## thallium copper tin sulfide Tl2Cu2SnS4 (Ibam)
DFT-HSE06 results
electronic contribution to the dielectric constant: 7.74
refractive index (RI): 2.78
birefringence: 0.053
reflectance R (hν < Eg): 0.222
optical polarizability: 34.2 Å³ per formula unit

## GeMg3Te4 (I-42m)
DFT-HSE06 results
electronic contribution to the dielectric constant: 6.44
refractive index (RI): 2.54
birefringence: 0.046
reflectance R (hν < Eg): 0.189
optical polarizability: 42.3 Å³ per formula unit

## SbPO4 (antimony phosphate) (P21/m)
r2SCAN and r2SCAN+rVV10 results
electronic contribution to the dielectric constant: 3.50
ionic contribution to the dielectric constant: 12.8
refractive index (RI): 1.87
birefringence: 0.165
reflectance R (hν < Eg): 0.092
optical polarizability: 8.77 Å³ per formula unit

## Co(C2H8N2)(C2O4) (P-1)
DFT-HSE06 results
electronic contribution to the dielectric constant: 2.65
refractive index (RI): 1.63
birefringence: 0.179
reflectance R (hν < Eg): 0.057
optical polarizability: 13.5 Å³ per formula unit

## Cu(HSeO3)2 (copper(II) hydrogen selenite) (P21/c)
DFT-HSE06 results
electronic contribution to the dielectric constant: 3.07
refractive index (RI): 1.75
birefringence: 0.164
reflectance R (hν < Eg): 0.075
optical polarizability: 13.5 Å³ per formula unit

## titanium vanadium oxide Ti2VO6 (P42/mnm)
DFT-HSE06 results
electronic contribution to the dielectric constant: 6.53
refractive index (RI): 2.55
birefringence: 0.108
reflectance R (hν < Eg): 0.191
optical polarizability: 14.3 Å³ per formula unit

## Ag2TeO3 (P21/c)
DFT-r2SCAN results
electronic contribution to the dielectric constant: 5.28
ionic contribution to the dielectric constant: 6.51
refractive index (RI): 2.30
birefringence: 0.074
reflectance R (hν < Eg): 0.155
optical polarizability: 12.9 Å³ per formula unit

## BaCs2O6Te2 (R-3m)
DFT-r2SCAN results
electronic contribution to the dielectric constant: 3.02
min. optical phonon freq. (Γ point): 32 1/cm
maximum zone-center phonon frequency with LO-TO splitting: 764 1/cm

## BaTeO3 (barium tellurite) (P21/m)
DFT-HSE06 results
electronic contribution to the dielectric constant: 3.49
refractive index (RI): 1.87
birefringence: 0.142
reflectance R (hν < Eg): 0.092
optical polarizability: 10.2 Å³ per formula unit

## O5SSn (C2/c)
DFT-r2SCAN results
electronic contribution to the dielectric constant: 2.90
ionic contribution to the dielectric constant: 4.96
refractive index (RI): 1.70
birefringence: 0.071
reflectance R (hν < Eg): 0.068
optical polarizability: 8.55 Å³ per formula unit

## In2SnSe5 (P1)
r2SCAN and r2SCAN+rVV10 results
electronic contribution to the dielectric constant: 6.63
ionic contribution to the dielectric constant: 4.30
refractive index (RI): 2.58
birefringence: 0.419
reflectance R (hν < Eg): 0.194
optical polarizability: 39.8 Å³ per formula unit

## Ni2W(CN)8 (I4/mcm)
DFT-r2SCAN results
electronic contribution to the dielectric constant: 3.25
ionic contribution to the dielectric constant: 0.13
refractive index (RI): 1.80
birefringence: 0.078
reflectance R (hν < Eg): 0.082
optical polarizability: 38.2 Å³ per formula unit

## mercury aluminum tin fluoride Hg3AlSn2F9 (C2/m)
B3LYP results
electronic contribution to the dielectric constant: 2.92
min. optical phonon freq. (Γ point): -75 1/cm
maximum zone-center phonon frequency with LO-TO splitting: 606 1/cm

## cadmium beryllium sulfide CdBeS2 (I-42d)
DFT-HSE06 results
electronic contribution to the dielectric constant: 5.19
refractive index (RI): 2.28
birefringence: 0.078
reflectance R (hν < Eg): 0.152
optical polarizability: 10.6 Å³ per formula unit

## lanthanum indium sulfide LaIn3S6 (P21/m)
DFT-r2SCAN results
electronic contribution to the dielectric constant: 7.57
ionic contribution to the dielectric constant: 13.3
refractive index (RI): 2.75
birefringence: 0.112
reflectance R (hν < Eg): 0.218
optical polarizability: 37.1 Å³ per formula unit

## half-Heusler AsCdLi
DFT-HSE06 results
electronic contribution to the dielectric constant: 10.8
refractive index (RI): 3.28
birefringence: 0.000
reflectance R (hν < Eg): 0.284
optical polarizability: 11.3 Å³ per formula unit

## La2O2(CN2) (P-3m1)
DFT-HSE06 results
electronic contribution to the dielectric constant: 3.74
refractive index (RI): 1.93
birefringence: 0.277
reflectance R (hν < Eg): 0.101
optical polarizability: 13.3 Å³ per formula unit

## α-V2O5 (Pmmn)
DFT-HSE06 results
electronic contribution to the dielectric constant: 4.73
refractive index (RI): 2.18
birefringence: 0.411
reflectance R (hν < Eg): 0.137
optical polarizability: 11.4 Å³ per formula unit
observed: electronic permittivity 4, refractive index 2.42

## AsS2 (C2/m)
r2SCAN and r2SCAN+rVV10 results
remark: has imaginary modes
electronic contribution to the dielectric constant: 12.2
refractive index (RI): 3.49
birefringence: 1.537
reflectance R (hν < Eg): 0.308
optical polarizability: 12.2 Å³ per formula unit
maximum polar-mode LO frequency ωLO: 400 1/cm

## praseodymium zirconium fluoride PrZr3F15 (R3m)
DFT-r2SCAN results
electronic contribution to the dielectric constant: 2.43
ionic contribution to the dielectric constant: 9.83
refractive index (RI): 1.56
birefringence: 0.001
reflectance R (hν < Eg): 0.048
optical polarizability: 21.0 Å³ per formula unit

## Bi3O7Sb (P-1)
DFT-r2SCAN results
electronic contribution to the dielectric constant: 5.29
ionic contribution to the dielectric constant: 32.2
refractive index (RI): 2.30
birefringence: 0.134
reflectance R (hν < Eg): 0.155
optical polarizability: 23.2 Å³ per formula unit

## Ba2DyBiO6 (Fm-3m)
DFT-HSE06 results
electronic contribution to the dielectric constant: 4.12
refractive index (RI): 2.03
birefringence: 0.000
reflectance R (hν < Eg): 0.116
optical polarizability: 19.4 Å³ per formula unit

## GeLa2S5 (P21/c)
DFT-r2SCAN results
electronic contribution to the dielectric constant: 6.53
ionic contribution to the dielectric constant: 9.05
refractive index (RI): 2.56
birefringence: 0.114
reflectance R (hν < Eg): 0.191
optical polarizability: 29.7 Å³ per formula unit

## Sn2P2S6 (tin thiohypodiphosphate) (R-3)
r2SCAN and r2SCAN+rVV10 results
electronic contribution to the dielectric constant: 7.54
ionic contribution to the dielectric constant: 25.2
refractive index (RI): 2.75
birefringence: 0.852
reflectance R (hν < Eg): 0.217
optical polarizability: 39.4 Å³ per formula unit
observed: Sn2P2S6 (Pc): refractive index 2.8 (single crystal, at 1313 nm)